First-principles data

At the r²SCAN level, LaFeSiN [P4/nmm] shows a formation enthalpy of -1.0 eV/atom.

At the r2SCAN+rVV10 level, ordered Sr1.5Ca0.5NI [Cm] shows an electric field gradient Vzz at Ca of 2.77 ×10²¹ V/m², an asymmetry parameter of the electric field gradient at Ca of 0.01, a Ca quadrupolar coupling magnitude of 2.73 MHz and a highest nuclear quadrupole resonance frequency of calcium of 0.585 MHz.